When La2Ni4CuGe3 (P-4m2) is calculated with r2SCAN, the ħω_p (intraband, unscreened) is 3.89 eV, the smallest eigenvalue of the unscreened plasma frequency tensor is 2.98 eV, the lowest plasmon frequency is 14.47 eV, the plasmonic quality factor −ε1/ε2 at 633 nm is 0.19, the opaque-surface solar absorptance α_sol is 43 % and the daylight transmittance of a 10 nm film is 32 %.

When HfCuRhIn (F-43m, No. 216) is calculated with r2SCAN, the lowest ω_opt(Γ) (< 0 if imaginary) is 105.0 cm^-1, the electron-phonon mass enhancement parameter λ is 0.557 and the 300 K electron mean free path is 3.425 nm.

We ran r2SCAN on ZrRhIrGa (I-4m2, No. 119) and found that its principal component of the electric field gradient at the gallium site is 0.84 ×10²¹ V/m², its EFG asymmetry parameter η at the Ga site is 0.00, its modulus of the gallium nuclear quadrupole coupling e²Qq/h is 3.49 MHz and its highest pure quadrupole resonance frequency of gallium is 1.74 MHz.

We ran r2SCAN on CsPu3F9 (Amm2, No. 38) and found that its hole effective mass along [001] is 2.1 m_e, its effective hole mass parallel to a is 3.5 m_e and its hole effective mass along b is 4.7 m_e.

When BaMnCO3F2 (P63/m, No. 176) (AFM, alternating (0001) planes) is calculated with HSE06+BSE, the EB of the lowest-lying direct exciton is 1.225 eV and the real part of the complex refractive index at 589 nm with excitonic effects is 1.662.

When electrons as charge carriers in WN2 (Fd-3m, No. 227) is calculated with r²SCAN + spin-orbit coupling (remark: The undoped crystal's own electrons and holes change the coefficient by 10 μV/K or more up to 10¹⁸ per cm³ at 900 K, and the second set's often at heavier doping and lower temperature too. Those values hang on the gap, and on giving electrons and holes the same relaxation time. r2SCAN usually makes a gap too narrow. HSE06 gives these bands a gap of 1.36 eV), the Seebeck coefficient α for a doping density of 1e+18/cm³ at 900 K is -407 μV/K, the Seebeck coefficient α for a doping density of 1e+19/cm³ at 900 K is -320 μV/K and the Seebeck coefficient α for a doping density of 1e+20/cm³ at 900 K is -148 μV/K.

When Sc2SiS (R-3m, No. 166) is calculated with RPA@r²SCAN, the formation energy per atom is -1.38 eV per atom.

When HfZrVS6 (Cm, No. 8) is calculated with HSE06+D3(BJ), the magnetic moment is 0.11 μB/atom.

We ran r²SCAN + spin-orbit coupling on Ag2CuSbS4 (I-42m, No. 121) (remark: The undoped crystal's own electrons and holes change the coefficient by 10 μV/K or more up to 10¹⁹ per cm³ at 300 K, up to 10²⁰ at 600 K and up to 10²⁰ at 900 K, and the second set's often at heavier doping and lower temperature too. Those values, of which some even have their sign reversed, hang on the gap, and on giving electrons and holes the same relaxation time. r2SCAN usually makes a gap too narrow. HSE06 gives these bands a gap of 0.68 eV) and found that its 300 K intrinsic carrier concentration is 1.3e+18 per cm³, its 600 K intrinsic carrier concentration is 1e+19 per cm³ and its 900 K intrinsic carrier concentration is 4.2e+19 per cm³.

We ran r²SCAN+rVV10 on Ti2AlC(0001) [P63/mmc]/BP(110) [F-43m] and found that its minimum atom–atom distance between film and substrate is 2.20 angstrom and its interfacial dipole energy is -0.54 eV.

When LaNi6Ga4 (P-6m2, No. 187) is calculated with r2SCAN, the principal component of the electric field gradient at the lanthanum site is -3.36 ×10²¹ V/m², the EFG asymmetry parameter η at the La site is 0.00, the modulus of the lanthanum nuclear quadrupole coupling e²Qq/h is 16.7 MHz and the highest pure quadrupole resonance frequency of lanthanum is 3.59 MHz.

We ran HSE06 + spin-orbit coupling on holes in AgCd2GaO4 (I-42m, No. 121) and found that its Seebeck coefficient α for a doping density of 1e+18/cm³ at 600 K is 820 μV/K, its Seebeck coefficient α for a doping density of 1e+19/cm³ at 600 K is 622 μV/K, its Seebeck coefficient α for a doping density of 1e+20/cm³ at 600 K is 424 μV/K and its Seebeck coefficient α for a doping density of 1e+21/cm³ at 600 K is 225 μV/K.

We ran r2SCAN on Sc8C3Se2 (C2/m, No. 12) and found that its DOS(EF) is 0.65 per eV per atom.

When (SiO2)0.78(MgO)0.22 glass is calculated with r²SCAN+rVV10 (remark: a learned potential made the glass; this method failed its lab check; its conductivities tend to be low), the thermal conductivity at 100 K from Allen-Feldman theory is 0.436 W m⁻¹ K⁻¹, the thermal conductivity at 150 K from Allen-Feldman theory is 0.608 W m⁻¹ K⁻¹, the thermal conductivity at 200 K from Allen-Feldman theory is 0.727 W m⁻¹ K⁻¹, the thermal conductivity at 250 K from Allen-Feldman theory is 0.812 W m⁻¹ K⁻¹, the thermal conductivity at 400 K from Allen-Feldman theory is 0.962 W m⁻¹ K⁻¹ and the thermal conductivity at 500 K from Allen-Feldman theory is 1.02 W m⁻¹ K⁻¹.

We ran r²SCAN+rVV10 on InPa2Se6 (C2/m, No. 12) and found that its average volume of indium atoms by Bader partitioning is 17.1 Å^3, its average volume of protactinium atoms by Bader partitioning is 20.0 Å^3 and its average volume of selenium atoms by Bader partitioning is 28.2 Å^3.

When CaAg2Ga5 (Immm, No. 71) is calculated with r2SCAN, the formation energy per atom is -0.18 eV per atom.